DFT results

Calculations on LiInCu4 in F-43m with LAK yield a density of states within about 0.2 eV of the Fermi energy of 0.420 states/eV per atom. With HSE, we obtain for Zn3CdSe4 in P-43m, cubic an enthalpy of formation of -0.83 eV atom⁻¹.